Calculated properties

NaTlO₂ (sodium thallium oxide) (R3̄m, no. 166) by DFT-r2SCAN -> static dielectric constant 13.4